trigonal K2SeO3 (space group #147)
functional: r2SCAN+rVV10
Fröhlich coupling constant for electrons: 5.04
E_b of the large electron polaron: 200.1 meV
large-polaron mass m_pol (electrons): 5.165 mₑ
dimensionless Fröhlich parameter α (holes): 7.22
static dielectric constant used in the polaron calculation: 5.8
mean longitudinal optical phonon energy ħω_LO: 37 meV